Formula & Symmetry & Functional & Result \\
\hline
indium(III) chloride & No. 12 & vdW-DF2 & cell volume 461.9 Å³; number of atoms in the cell 16 \\
Pd8Ag3 & No. 12 & SevenNet-0 (machine-learned potential) & cell volume 354.6 Å³; number of formula units Z 2 \\
Be3N2 & P63/mmc & r2SCAN meta-GGA & cell volume 67.80 Å³; number of formula units Z 2 \\
In2Se3S2 & No. 8 & r²SCAN+D3(BJ) & cell volume (Z = 2) 355.1 Å³ \\
La3ReO8 & No. 63 & DFT (PBEsol) & cell volume (48 atoms) 660.4 Å³ \\
K2AuSb & No. 63 & r²SCAN+rVV10 & cell volume (Z = 4) 525.6 Å³ \\
LaY3O6 & No. 146 & SevenNet-0 (machine-learned potential) & cell volume (hexagonal axes) 468.0 Å³; number of formula units Z 3 \\
Zr3NbFe2 & No. 123 & HISS & cell volume (Z = 1) 105.0 Å³ \\
Sc6SbAs2Se3 & No. 12 & r²SCAN+SOC & cell volume 509.7 Å³; number of formula units Z 2 \\
GdWO4Br & P-1 & r2SCAN meta-GGA & cell volume 512.4 Å³; number of formula units Z 4; volume per atom 18.30 Å³ \\
Sr5Sb2O2 & Pnma & r2SCAN meta-GGA & cell volume (Z = 4) 1065 Å³; volume per atom 29.59 Å³ \\
NaMo3Tc3Te6Se2 & No. 146 & r²SCAN+rVV10 & cell volume (hexagonal axes, Z = 3) 1068 Å³; volume per atom 23.74 Å³ \\
NiInSn & No. 139 & r²SCAN+rVV10 & cell volume 229.2 Å³; number of atoms in the cell 12 \\
GeSiCSn & No. 8 & DFT (PBEsol) & cell volume (Z = 6) 425.8 Å³ \\
Cs2LiInH6 & No. 164 & r²SCANh & cell volume 178.6 Å³; number of formula units Z 1 \\
Ga2PBi & No. 160 & DFT-LDA & cell volume (hexagonal axes) 298.3 Å³; number of formula units Z 3 \\
defect stannite HgIn2Te4 & - & r2SCAN meta-GGA & cell volume 504.4 Å³; number of atoms in the cell 14 \\
Au5Ag4Zn & No. 123 & r2SCAN meta-GGA & cell volume (10 atoms) 170.2 Å³; volume per atom 17.02 Å³ \\
Lu3Ga2Al3O12 & Ia-3d & r2SCAN meta-GGA & cell volume 1738 Å³; number of atoms in the cell 160 \\
V7Ni & No. 139 & MACE-MPA-0 (machine-learned potential) & cell volume (16 atoms) 208.6 Å³ \\
SrNi2P2 & P4/mmm & r2SCAN meta-GGA & cell volume (5 atoms) 83.70 Å³ \\
AgCrSeTe & No. 160 & RPBE & cell volume (hexagonal axes, 12 atoms) 361.9 Å³ \\
TaWN2 & Cmc21 & DFT-LDA & cell volume 162.6 Å³; number of formula units Z 4; volume per atom 10.16 Å³ \\
CaPd2Ge2 & No. 139 & r2SCAN meta-GGA & cell volume (10 atoms) 187.9 Å³; volume per atom 18.79 Å³ \\
Y2AuN & Cmcm & r2SCAN meta-GGA & cell volume (16 atoms) 303.8 Å³ \\
LiAg2Cd & Fm-3m & DFT (PBE) & cell volume (Z = 4) 289.2 Å³ \\
YAgSe2 & R-3m & r²SCAN+rVV10 & cell volume (hexagonal axes) 359.6 Å³; number of formula units Z 3 \\
RbKCdTe & No. 216 & HSE06 hybrid DFT & cell volume (16 atoms) 633.5 Å³ \\
Pt5Ge & No. 65 & PET-OMat-S (machine-learned potential) & cell volume 187.3 Å³; number of atoms in the cell 12 \\
RbK2WS4 & No. 121 & r²SCAN+SOC & cell volume (16 atoms) 475.2 Å³ \\
NbCu & No. 123 & r2SCAN meta-GGA & cell volume (Z = 1) 29.55 Å³; volume per atom 14.78 Å³ \\
Ag2ZnSn & No. 123 & r2SCAN meta-GGA & cell volume 73.84 Å³; number of atoms in the cell 4 \\